First-principles data

Within DFT-r2SCAN, Ag2AuSbTe4 (I-42m) is found to have a volume of the unit cell of 523.7 Å³ and a number of formula units Z of 2.
BaIr2Sn5 intermetallic (Immm) was studied in MACE-MPA-0 (machine-learned potential), where its volume of the unit cell equals 403.6 Å³, its number of atoms in the cell equals 16 and its volume per atom equals 25.22 Å³.
Within DFT-r2SCAN, Rh2Si (Fm-3m) is found to have a volume of the unit cell of 173.0 Å³ and a number of atoms in the cell of 12.
the copper indium gallium sulfide Cu2InGaS4 (I-4) was studied in DFT-PBEsol, where its volume of the unit cell equals 311.8 Å³ and its number of formula units Z equals 2.
RhSn4 intermetallic (Ccce) was studied in DFT-r2SCAN, where its volume of the unit cell (Z = 4) equals 464.8 Å³ and its volume per atom equals 23.24 Å³.
the vanadium palladium germanide VPd2Ge (I4/mmm) was studied in PET-OMat-S (machine-learned potential) (remark: not the ground state), where its volume of the unit cell equals 118.3 Å³ and its number of atoms in the cell equals 8.
Rh2SbTe3 (Pm) was studied in DFT-r2SCAN, where its volume of the unit cell equals 142.0 Å³, its number of formula units Z equals 1 and its volume per atom equals 23.66 Å³.
Within DFT-r2SCAN, MnSi2 (Fm-3m) is found to have a volume of the unit cell of 168.7 Å³, a number of atoms in the cell of 12 and a volume per atom of 14.06 Å³.
Hg2Mg3S4Se (R3m) was studied in DFT-r2SCAN, where its volume of the unit cell (hexagonal axes) equals 740.5 Å³ and its number of formula units Z equals 3.
Sr3NF3 (Pm-3m) was studied in PET-OMAD-S (machine-learned potential), where its volume of the unit cell equals 133.0 Å³ and its number of atoms in the cell equals 7.
RuTe8Cl2 (C2/c) was studied in r²SCAN+rVV10, where its volume of the unit cell (44 atoms) equals 1298 Å³ and its volume per atom equals 29.50 Å³.
Zr6C5N (C2/m) was studied in DFT-r2SCAN, where its volume of the unit cell equals 309.8 Å³ and its number of atoms in the cell equals 24.
Within DFT-r2SCAN, Na5CuPoO2 (P4/mmm) is found to have a volume of the unit cell of 188.6 Å³ and a number of formula units Z of 1.
Within DFT-r2SCAN, Y4Ir2Pd intermetallic (C2/m) is found to have a volume of the unit cell of 319.3 Å³, a number of atoms in the cell of 14 and a volume per atom of 22.81 Å³.
C14 ScFe2 was studied in r²SCAN+rVV10, where its volume of the unit cell equals 173.2 Å³ and its number of formula units Z equals 4.
PbHg4SeTe4 (R3m) was studied in DFT (LDA), where its volume of the unit cell (hexagonal axes) equals 1036 Å³ and its number of atoms in the cell equals 30.